First-principles data

monoclinic PtRh₂Y (C2/m, no. 12), neutral platinum vacancy defect (site 2 of 2), 36-atom cell, from the pure elements
functional: GGA-PBEsol
formation enthalpy: 2.07 eV

tetragonal AgSrSF (P4/nmm, no. 129), substitutional chlorine impurity at the sulfur site, in the growth that favours it most
functional: r2SCAN with HSE06 band edges
remark: further charges may be stable; The perfect crystal gains by a distortion that a defect or a carrier set off in another calculation, so it is probably unstable at 0 K, and these numbers are for the undistorted form
formation energy in the -1 charge state with the Fermi level at the valence band maximum: 3.96 eV

tetragonal CuIrMg₄ (I422, no. 97), at 7.5 GPa
functional: vdW-DF-cx
lowest Γ-point phonon frequency excluding acoustic modes (imaginary reported as negative): 135.0 cm⁻¹

MnAgF6 (R-3), on the lattice of ReAgF6
functional: GGA-PBEsol
lowest Γ-point phonon frequency excluding acoustic modes (imaginary reported as negative): 35.38 cm⁻¹

crystalline Hf₃Ta deposited on HfO₂, with 4.5 O/nm² at the interface
functional: r²SCAN
remark: a learned potential made the glass; this method failed its lab check
WF_eff: 3.589 eV

monoclinic CuF₂ (P2₁/c, no. 14)
functional: r²SCAN
Cu a-axis RMS displacement at 298 K: 0.093 Å
rms displacement of Cu along the b axis at 298 K: 0.102 Å
square root of the c-axis mean-square displacement (MSD) of Cu at 298 K: 0.082 Å
F a-axis RMS displacement at 298 K: 0.111 Å
rms displacement of F along the b axis at 298 K: 0.125 Å
square root of the c-axis mean-square displacement (MSD) of F at 298 K: 0.107 Å

non-crystalline Fe₆₆Co₁₄P₁₀W₁₀
functional: r²SCAN
remark: a learned potential made the glass; some cells are partly ordered
phonon heat capacity Cv(500 K) in the harmonic approximation: 0.363 J g⁻¹ K⁻¹
phonon heat capacity Cv(600 K) in the harmonic approximation: 0.366 J g⁻¹ K⁻¹

monoclinic GaAl₂Fe₉ (C2/c, no. 15)
functional: MACE-MPA-0 (machine-learned potential)
atomic volume: 12.1 Å3/atom

hexagonal NiTmP (P6₃/mmc, no. 194)
functional: r²SCAN
Fermi-level density of states: 0.40 per eV per atom

ScAlSe3 (Pnma)
functional: r2SCAN+rVV10
number of electrons in occupied 3d states per Sc atom: 1.6
number of electrons in occupied 3p states per Al atom: 1.7
number of electrons in occupied 4p states per Se atom: 4.7
occupied Se 4p band center relative to the valence band maximum: -2.10 eV

P3̄m1 SrZn₂As₂(0001)/F4̄3m InP(111)B interface
functional: r2SCAN+rVV10
work of separation W_sep: 1.24 J/m^2
minimum interfacial distance: 2.29 Å
dipole-induced potential shift at the interface: -0.281 eV

monoclinic Cu₃K₂P₄O₁₂F₄ (P2₁/c, no. 14)
functional: r²SCAN
convex hull distance ΔE_hull: 0.0 meV per atom
cohesive energy Ec: 4.76 eV per atom
density ρ: 3.43 g/cm3

monoclinic Ag₄K₂S₃ (C2/m, no. 12)
functional: r²SCAN
convex hull distance ΔE_hull: 0.0 meV per atom
cohesive energy Ec: 3.06 eV per atom
density ρ: 4.88 g/cm3

LaTi6O12 (Cm)
functional: r2SCAN+U
Ti–O nearest-neighbor distance: 1.83 Å
La–O nearest-neighbor distance: 2.45 Å

orthorhombic Al₂Ca₅Sb₆ (Pbam, no. 55)
functional: r²SCAN
atomic volume: 29.3 Å3/atom

triclinic C₃₄H₂₈N₆O₂ (P1̄, no. 2)
functional: r2SCAN+rVV10 shifted to the HSE06 gap
direct absorption edge (α = 1 μm⁻¹): 4.02 eV
computed optical absorption onset relative to Eg: 0.10 eV
direct absorption edge (α = 10 μm⁻¹): 4.09 eV
direct-transition absorption coefficient α(589 nm): 0.00 per μm
ideal solar cell efficiency for a 0.5 μm thick absorber with direct absorption only: 0.0 %

monoclinic Ag₂RuLa₄ (C2/m, no. 12)
functional: r²SCAN
atomic volume: 29.9 Å3/atom

monoclinic TiGe₂O₆ (C2/c, no. 15), titanium-on-germanium antisite defect, in the growth that favours it most
functional: r2SCAN with HSE06 band edges
defect formation enthalpy with the Fermi energy at midgap: 0.17 eV

interface between HfGe₂ and Ge(001)
functional: r2SCAN with HSE06 band edges
barrier height ΦBn: 0.60 eV
barrier height ΦBp: 0.05 eV

orthorhombic Co₃MoCr₂Ta₆ (Immm, no. 71)
functional: r²SCAN
atomic volume: 14.9 Å3/atom

β-VO₅S, (100)-oriented surface, O (out of O₃S) termination above O, V, O₂S (out of O₃S), O, O and O₃S
functional: r2SCAN+U
computed band gap energy at the crystal face: 0.97 eV

triclinic AlInCu₂Se₂S₂ (P1, no. 1), at 300 K
functional: r²SCAN
wavenumber below which modes carry 50% of the heat in a polycrystal with 100 nm grains: 42 cm⁻¹
wavenumber below which modes carry 90% of the heat in a polycrystal with 100 nm grains: 69 cm⁻¹

orthorhombic S (Cmcm, no. 63), at 2 GPa
functional: r2SCAN+D3(BJ)
lowest Γ-point phonon frequency excluding acoustic modes (imaginary reported as negative): 78.69 cm⁻¹

Pm3̄m TbHg(110) contact on Cc Cu₂SiS₃(010)
functional: r2SCAN+rVV10 with HSE06 band edges
remark: this method failed a lab check: a barrier's change between two metals on one substrate; 4f levels left out
barrier height ΦBn: 1.20 eV
barrier height ΦBp: 1.31 eV